First-principles data

Compound  Symmetry  System  Method  Remark  Result
Au2GeSb  Pmmn  -  r2SCAN  -  electronic DOS at the Fermi energy 0.40 per eV per atom
WCs2OCl5  I4mm  -  MACE-MPA-0 (machine-learned potential)  without LO-TO splitting  ω_max(Γ) 858 cm⁻¹
BaSrAg2As2  P-3m1  at 300 K  r2SCAN+rVV10  -  lattice thermal conductivity along the a axis within a single 100 nm grain 2.3 W/mK; lattice thermal conductivity κL of an individual 100 nm crystallite along the b axis 2.3 W/mK; lattice thermal conductivity along the c axis within a single 100 nm grain 1.5 W/mK
Hg2GeSe4  I-4  -  r2SCAN  signs depend on the cell's orientation  d14 coefficient for second-harmonic generation 120 pm/V; d31 coefficient for second-harmonic generation -38.6 pm/V
MgRb2I3Cl  Immm  -  HSE06+BSE  -  binding energy of the lowest zero-momentum exciton 0.588 eV; optical gap (lowest bright exciton) 3.627 eV; BSE refractive index at 589 nm 2.020
MgBa3O4  Cmmm  -  PBEsol+D3  -  electron band mass 0.52 m_e
LiBiUS4  Imma  -  r2SCAN+rVV10  -  splitting between the top valence band and the next same-spin band 0.05 eV
HfZrSi  Ima2  -  r2SCAN  -  elastic stiffness constant C44 90.0 GPa; elastic stiffness constant C55 123 GPa; elastic stiffness constant C66 123 GPa